- LiGeN (space group P6_3mc, hexagonal): HSE06 cell volume (Z = 2) 71.72 Å³
- Zr4O6(OH)4·H2O (space group C2/c, monoclinic): r2SCAN cell volume (84 atoms) 798.0 Å³, volume per atom 9.500 Å³
- Fr3Cs3H2F4 (space group C2/m, monoclinic): PET-MAD-S 1.6 (machine-learned potential) cell volume (24 atoms) 717.9 Å³, volume per atom 29.91 Å³
- Sc2FeAl8 (space group P4/mmm, tetragonal): r2SCAN cell volume (11 atoms) 181.8 Å³
- Ru2Co11NiZn2 (space group I4/mmm, tetragonal): PET-OMat-S (machine-learned potential) cell volume (Z = 2) 365.0 Å³
- InGa2Al2P5 (space group C222_1, orthorhombic): GFN1-xTB (tight binding) cell volume 902.8 Å³, number of formula units Z 4
- cotunnite-type PbBr2 (space group Pnma): r2SCAN cell volume (Z = 4) 378.1 Å³
- ordered Ge0.5Si0.5O2 (space group I4_1md, tetragonal): r2SCAN cell volume (24 atoms) 205.0 Å³, volume per atom 8.542 Å³
- H8Zn3P2O12 (space group P21/c): r2SCAN+rVV10 cell volume (Z = 2) 424.6 Å³
- BiAlSe2F4 (space group P1): r2SCAN+rVV10 cell volume 1467 Å³, number of formula units Z 10
- MnCr3V3O7(OH)7 (space group P1, triclinic): r2SCAN+U+rVV10 cell volume (Z = 1) 251.7 Å³
- Be4Te3O (space group P-43m, cubic): SevenNet-0 (machine-learned potential) cell volume (Z = 1) 139.9 Å³, volume per atom 17.49 Å³
- YAlF6 (space group P4_122, tetragonal): PBE0 cell volume (32 atoms) 619.8 Å³
- La4O4S3 (space group Amm2, orthorhombic): r2SCAN cell volume 442.0 Å³, number of atoms in the cell 22, volume per atom 20.09 Å³
- SrCu2SiSe4 (space group Ama2, orthorhombic): PBE cell volume (Z = 4) 837.8 Å³
- Hf3CuZn2 (space group P4/mmm, tetragonal): r2SCAN+rVV10 cell volume 102.8 Å³, number of formula units Z 1